Formula; Symmetry; Method; Result
Ga3Ge2O14SbSr3; P321; r²SCAN; "dominant Raman mode frequency 556 cm-1; percentage of the total Raman spectral area in the strongest line 26; scattering efficiency of the strongest Raman line 67 ×10⁻⁹ per cm per sr; Raman efficiency (total) 260 ×10⁻⁹ per cm per sr; ⟨ε_∞⟩ 3.25"
Al4GeO8; C2/m; r²SCAN; "dominant Raman mode frequency 910 cm-1; percentage of the total Raman spectral area in the strongest line 23; scattering efficiency of the strongest Raman line 13 ×10⁻⁹ per cm per sr; Raman efficiency (total) 56 ×10⁻⁹ per cm per sr; ⟨ε_∞⟩ 3.03"
ordered Mg0.5Cd0.5O; R-3m; r²SCAN; "dominant Raman mode frequency 517 cm-1; percentage of the total Raman spectral area in the strongest line 71; scattering efficiency of the strongest Raman line 280 ×10⁻⁹ per cm per sr; Raman efficiency (total) 400 ×10⁻⁹ per cm per sr; ⟨ε_∞⟩ 4.18"
Ga4O7Sr; Pmn2_1; r²SCAN; "dominant Raman mode frequency 327 cm-1; percentage of the total Raman spectral area in the strongest line 22; scattering efficiency of the strongest Raman line 66 ×10⁻⁹ per cm per sr; Raman efficiency (total) 300 ×10⁻⁹ per cm per sr; ⟨ε_∞⟩ 3.16"
NpO2; Fm-3m; r²SCAN; dominant Raman mode frequency 441 cm-1
Bi2ZrO5; Pnma; r²SCAN; "dominant Raman mode frequency 64 cm-1; percentage of the total Raman spectral area in the strongest line 21; scattering efficiency of the strongest Raman line 950 ×10⁻⁹ per cm per sr; Raman efficiency (total) 4600 ×10⁻⁹ per cm per sr; ⟨ε_∞⟩ 6.70"
N14P8Sr; Cmcm; r²SCAN; "dominant Raman mode frequency 266 cm-1; percentage of the total Raman spectral area in the strongest line 15; scattering efficiency of the strongest Raman line 58 ×10⁻⁹ per cm per sr; Raman efficiency (total) 380 ×10⁻⁹ per cm per sr; ⟨ε_∞⟩ 3.89"
SrSnO3; Imma; r²SCAN; "dominant Raman mode frequency 237 cm-1; percentage of the total Raman spectral area in the strongest line 52; scattering efficiency of the strongest Raman line 73 ×10⁻⁹ per cm per sr; Raman efficiency (total) 140 ×10⁻⁹ per cm per sr; ⟨ε_∞⟩ 3.97"
GaPSe2S2; P1; r²SCAN+rVV10 and r²SCAN; "dominant Raman mode frequency 212 cm-1; percentage of the total Raman spectral area in the strongest line 23; scattering efficiency of the strongest Raman line 1600 ×10⁻⁹ per cm per sr; Raman efficiency (total) 6900 ×10⁻⁹ per cm per sr; ⟨ε_∞⟩ 6.01"
MgZnSe2; Pmc21; r²SCAN+rVV10 and r²SCAN; "dominant Raman mode frequency 57 cm-1; percentage of the total Raman spectral area in the strongest line 22; scattering efficiency of the strongest Raman line 18 ×10⁻⁹ per cm per sr; Raman efficiency (total) 80 ×10⁻⁹ per cm per sr; ⟨ε_∞⟩ 5.16"